DFT results

crystal	space group	case	method	remark	result
c-In2O3	-	silicon–titanium complex (Si_In–Ti_In)	HSE06 hybrid DFT	-	transition level above valence band (+3/+2) 0.24 eV; transition level below conduction band (+3/+2) 2.37 eV
beta-V2O5	P21/m	Mo on V's site, site 2e at 0.74 0.25 0.22	HSE06 hybrid DFT	further charges may be stable	transition level above valence band (+1/0) 2.42 eV; transition level below conduction band (+1/0) 0.47 eV
SnZnCu2SeS3	P1, triclinic	sulfur-site fluorine (F_S), Wyckoff position 1a (0.86, 0.87, 0.23)	r²SCAN with HSE06 band edges	further charges may be stable	transition level above valence band (+1/-1) 0.77 eV; transition level below conduction band (+1/-1) 0.39 eV
Zn2SrO3	Immm, orthorhombic	interstitial hydrogen atom (H_i)	r²SCAN with HSE06 band edges	-	transition level above valence band (+1/-1) 2.82 eV; transition level below conduction band (+1/-1) 0.17 eV
In2Se3	Cc, monoclinic	indium-on-selenium antisite (In_Se), Wyckoff position 4a (0.12, 0.42, 0.35)	r²SCAN+rVV10 with HSE06 band edges	further charges may be stable	transition level above valence band (+3/+2) 0.05 eV; transition level below conduction band (+3/+2) 1.43 eV; transition level above valence band (+2/+1) 0.19 eV; transition level below conduction band (+2/+1) 1.29 eV; transition level above valence band (+1/-1) 1.37 eV; transition level below conduction band (+1/-1) 0.11 eV
hexagonal GaN	-	cadmium–indium complex (Cd_Ga–In_Ga)	HSE06 hybrid DFT	-	transition level above valence band (+1/0) 0.03 eV; transition level below conduction band (+1/0) 3.17 eV; transition level above valence band (0/-1) 0.52 eV; transition level below conduction band (0/-1) 2.68 eV
marcasite-type FeSe2	Pnnm	interstitial H	r²SCAN with HSE06 band edges	-	transition level above valence band (+1/-1) 1.11 eV; transition level below conduction band (+1/-1) 0.48 eV
MgZnSe2	P-4m2	interstitial H	DD-RSH-CAM	-	transition level above valence band (+1/-1) 2.37 eV; transition level below conduction band (+1/-1) 1.36 eV
monoclinic Ga2O3	-	nitrogen–silicon complex (N_O–Si_Ga)	PBE0	N_O–Si_Ga(+5) is lower with its parts further apart; N_O–Si_Ga(+5) has rearranged away from the named sites; the host may rearrange around N_O–Si_Ga(+5); N_O–Si_Ga(+5) may not be converged	transition level above valence band (+5/+2) 1.15 eV
InBi3Se6	R3m, rhombohedral	vacant selenium site (Va_Se), Wyckoff position 3a (0, 0, 0.41)	r²SCAN+rVV10 with HSE06 band edges	further charges may be stable	transition level above valence band (+2/0) 0.62 eV; transition level below conduction band (+2/0) 0.36 eV
sinoite (Si2N2O)	-	phosphorus–hydrogen complex (P_Si–H_i)	HSE06 hybrid DFT	-	transition level above valence band (0/-2) 5.25 eV; transition level below conduction band (0/-2) 1.36 eV
SrLaSbTe	R3m	interstitial H	r²SCAN+rVV10 with HSE06 band edges	further charges may be stable	transition level above valence band (+1/-1) 0.67 eV; transition level below conduction band (+1/-1) 0.24 eV
hexagonal La2O3	-	nitrogen–yttrium complex (N_O–Y_La)	PBE0	the host may rearrange around N_O–Y_La(+5); N_O–Y_La(+5) may not be converged; the host may rearrange around N_O–Y_La(+4)	transition level above valence band (+5/+4) 1.64 eV
filled skutterudite Fe4CeP12	-	phosphorus-site germanium (Ge_P)	r²SCAN with HSE06 band edges	-	transition level above valence band (0/-1) 0.01 eV; transition level below conduction band (0/-1) 1.15 eV
half-Heusler PdYSb	-	antimony-site tin (Sn_Sb)	HSE06 hybrid DFT	-	transition level above valence band (0/-1) 0.01 eV; transition level below conduction band (0/-1) 0.42 eV
Hg2MgS3	Imm2, orthorhombic	mercury-on-magnesium antisite (Hg_Mg)	DD-RSH-CAM	further charges may be stable	transition level above valence band (+2/0) 0.40 eV; transition level below conduction band (+2/0) 1.56 eV
TaGaSrO5	C2/c, monoclinic	vacant gallium site (Va_Ga)	r²SCAN with HSE06 band edges	further charges may be stable	transition level above valence band (-2/-3) 1.80 eV; transition level below conduction band (-2/-3) 3.43 eV
amorphous Al2O3	-	Gd on Al's site, mean over sites	HSE06 hybrid DFT	this method failed its lab check; a learned potential made the glass; the carrier often lies away from the defect	transition level above valence band (+1/0) 0.90 eV; transition level below conduction band (+1/0) 4.56 eV
NaCl-type CaSe	-	calcium self-interstitial (Ca_i)	r²SCAN+rVV10 with HSE06 band edges	further charges may be stable	transition level above valence band (+2/+1) 2.79 eV; transition level below conduction band (+2/+1) 0.18 eV; transition level above valence band (+1/0) 2.92 eV; transition level below conduction band (+1/0) 0.05 eV
La3SbS6	Cmc21, orthorhombic	sulfur self-interstitial (S_i)	r²SCAN+rVV10 with HSE06 band edges	further charges may be stable	transition level above valence band (0/-2) 1.05 eV; transition level below conduction band (0/-2) 0.93 eV
VK3O3S	P21/m, monoclinic	vanadium-site molybdenum (Mo_V)	DD-RSH-CAM	further charges may be stable	transition level above valence band (+1/0) 3.72 eV; transition level below conduction band (+1/0) 2.69 eV
HfO2	Pca21	interstitial Fe	r²SCAN with HSE06 band edges	further charges may be stable	transition level above valence band (+1/0) 4.27 eV; transition level below conduction band (+1/0) 1.81 eV; transition level above valence band (0/-1) 4.41 eV; transition level below conduction band (0/-1) 1.67 eV; transition level above valence band (-1/-2) 5.35 eV; transition level below conduction band (-1/-2) 0.74 eV
a-O60Y40	-	interstitial magnesium atom (Mg_i), averaged over sites	r2SCAN meta-GGA	the same calculation in HSE06 failed its lab check; a learned potential made the glass	transition level above valence band (+2/+1) 3.71 eV; transition level above valence band (+1/0) 3.73 eV; transition level above valence band (+2/0) 3.72 eV
La5O2NS4	C2/m, monoclinic	oxygen-site fluorine (F_O), Wyckoff position 4i (0.5, 0, 0.09)	HSE06 hybrid DFT	further charges may be stable	transition level above valence band (+1/0) 2.23 eV; transition level below conduction band (+1/0) 0.04 eV